GGA-PBEsol run on LaY [R3m, no. 160] finished: cell volume V (hexagonal axes) = 584.8 Å³, number of atoms in the cell = 18
LAK run on NaMgP [P4/nmm, no. 129] finished: cell volume V = 125.5 Å³, number of atoms in the cell = 6
SevenNet-0 (machine-learned potential) run on KNaTa₂O₆ [Amm2, no. 38] finished: cell volume V (20 atoms) = 257.2 Å³, volume per atom = 12.86 Å³
MACE-MPA-0+D3(BJ) (machine-learned potential) run on Ga2SnSi3O11 [P1] finished: cell volume V (Z = 1) = 237.1 Å³, volume per atom = 13.95 Å³
CAM-B3LYP+SOC run on BeLiAgGeS4 [I-4] finished: cell volume V (Z = 2) = 307.2 Å³
r2SCAN+D3(BJ) run on Ga4Al3P3Sb4 [R3m] finished: cell volume V (hexagonal axes, 42 atoms) = 1044 Å³, volume per atom = 24.87 Å³
r²SCAN run on ScIn [P4/mmm] finished: cell volume V = 44.54 Å³, number of atoms in the cell = 2
r²SCAN run on TaCo₂ [P1̄, no. 2] (remark: doubtful: the cell isn't fully relaxed) finished: cell volume V = 77.20 Å³, number of atoms in the cell = 6, volume per atom = 12.87 Å³
GGA-PBE run on Pd3Fe [P4/mmm] (remark: not the ground state) finished: cell volume V (Z = 1) = 58.80 Å³, volume per atom = 14.70 Å³
SG4 run on Au₃InSb₂ [I4/mmm, no. 139] finished: cell volume V (12 atoms) = 268.2 Å³
r²SCAN run on Al₂BN₂As [P3m1, no. 156] finished: cell volume V = 148.2 Å³, number of atoms in the cell = 12
EAM (force field) run on Ni₂Pt₂Al [C2/m, no. 12] finished: cell volume V = 132.4 Å³, number of atoms in the cell = 10
GGA-PBEsol run on Ag₂PdH₄ [I4/mmm, no. 139] finished: cell volume V = 143.7 Å³, number of atoms in the cell = 14
DFT-LDA run on SrZrO3 [Pnma] finished: cell volume V = 266.0 Å³, number of atoms in the cell = 20
r2SCAN+rVV10 run on Ba6Sb2NSe [P21/c] finished: cell volume V (Z = 2) = 756.6 Å³
N12 run on Li₃Ag₂AuAt₆ [P31m, no. 157] finished: cell volume V (Z = 1) = 442.0 Å³